Computed values

C2/c Ta₂O₅(100) deposited on ML WS₂ by r2SCAN+rVV10 (remark: this method missed its lab check) → static permittivity of the film's bulk crystal along the normal 28.0, electronic permittivity of the film's bulk crystal along the normal 5.12
Fd3̄m C(111) deposited on Fm3̄m Al(111) by r2SCAN+rVV10 (remark: this method missed its lab check) → static permittivity of the film's bulk crystal along the normal 5.79, electronic permittivity of the film's bulk crystal along the normal 5.79
P6₃/mmc BN(0001) deposited on Im3̄m W(111) by r2SCAN+rVV10 (remark: this method missed its lab check) → static permittivity of the film's bulk crystal along the normal 3.34, electronic permittivity of the film's bulk crystal along the normal 2.77
P31c Si₃N₄(101̄0) deposited on Im3̄m Nb(110) by r2SCAN+rVV10 (remark: this method missed its lab check) → static permittivity of the film's bulk crystal along the normal 7.84, electronic permittivity of the film's bulk crystal along the normal 4.07